DFT results

Q: What does DFT-PBE give for Na2SnBr3I3 (Fmm2)?
A: The cell volume is 1662 Å³, the number of atoms in the cell is 36 and the volume per atom is 46.16 Å³.

Q: What does DFT-r2SCAN give for Mg$_3$TeSe$_2$ (Cmc2$_1$, no. 36)?
A: The unit cell volume (Z = 4) is 686.2 Å³.

Task: estimate the DFT (LDA) result for Bi$_3$Te$_2$Se (P3m1, no. 156).
Answer: volume of the unit cell 376.6 Å³, number of formula units Z 2 and volume per atom 31.38 Å³

Q: What does DFT-r2SCAN give for Ta$_{12}$B$_2$N$_5$ (Cm, no. 8)?
A: The cell volume is 1474 Å³, the number of formula units Z is 6 and the volume per atom is 12.93 Å³.

Q: What does DFT (LDA) give for MgAl$_2$Se$_4$ (I$\bar{4}$, no. 82)?
A: The unit-cell volume is 339.4 Å³ and the number of formula units Z is 2.

Q: What does DFT-r2SCAN give for MgCu$_3$ (P6$_3$/mmc, no. 194)?
A: The unit-cell volume is 330.7 Å³ and the number of atoms in the cell is 24.

Q: What does PBE+D3(BJ) give for BiSbS$_3$ (Cm, no. 8)?
A: The cell volume V is 484.2 Å³, the number of atoms in the cell is 20 and the volume per atom is 24.21 Å³.

Q: What does DFT-r2SCAN give for Ca2Co12P7 (P-6)?
A: The cell volume is 248.0 Å³ and the number of formula units Z is 1.

Task: estimate the DFT-PBEsol result for ScTiNO$_2$ (I2$_1$2$_1$2$_1$, no. 24).
Answer: unit cell volume 212.0 Å³ and number of atoms in the cell 20

Task: estimate the DFT-PBEsol result for TiMoSi (I41md).
Answer: cell volume V (12 atoms) 189.5 Å³

Q: What does MACE-MPA-0 (machine-learned potential) give for MgCu2-type ErAl$_2$?
A: The cell volume V (24 atoms) is 481.0 Å³ and the volume per atom is 20.04 Å³.

Q: What does PET-MAD-S 1.6 (machine-learned potential) give for La2PtAu (R3m)?
A: The volume of the unit cell (hexagonal axes, Z = 3) is 344.3 Å³.

Task: estimate the r2SCAN+rVV10 result for PbZn4Sn3O12 (R3c).
Answer: unit cell volume (hexagonal axes) 1368 Å³ and number of formula units Z 6

Task: estimate the Stillinger-Weber (force field) result for 10H-ZnS (P6$_3$mc, no. 186).
Answer: unit cell volume 394.9 Å³ and number of atoms in the cell 20

Task: estimate the DFT-PBEsol result for A15 Zr$_3$Au.
Answer: unit cell volume (8 atoms) 161.9 Å³ and volume per atom 20.24 Å³

Task: estimate the PET-OMAD-S+D3(BJ) (machine-learned potential) result for ordered Sn$_{1.5}$Ge$_{1.5}$N$_4$ (P$\bar{6}$, no. 174).
Answer: unit cell volume (14 atoms) 191.6 Å³